Computed values

Q: What does strained cells' stresses (r2SCAN) give for WCuAgTe4 (No. 23) (temperature: 600, bands: hse06, carriers: holes, doping: 19)?
A: The longitudinal modulus used as AMSET input is 32 GPa.

Q: What does DFT (PBEsol) give for La2RuRhGe2 (P-4m2)?
A: The frequency of the lowest Γ-point optical mode (negative values denote imaginary frequencies) is 91.23 cm⁻¹, the ab-plane electron-phonon resistivity at 300 K is 67.72 μΩ·cm, the phonon-induced electrical resistivity in the c direction at 300 K is 44.13 μΩ·cm, the electron-phonon coupling strength λ is 0.436 and the 300 K electron mean free path is 4.993 nm.

Task: estimate the r2SCAN shifted to the HSE06 gap result for TaK2H7 (No. 15).
Answer: direct absorption edge (α = 1 μm⁻¹) 3.70 eV, calculated absorption onset relative to the band gap 0.05 eV, direct absorption edge (α = 10 μm⁻¹) 3.75 eV, α at 589 nm (direct transitions only) 0.00 per μm and ideal solar cell efficiency for a 0.5 μm thick absorber with direct absorption only 0.5 %

Q: What does DFT (r2SCAN) give for CeAg2UO2Se2 (P4mm)?
A: The ΔH_f is -2.00 eV per atom.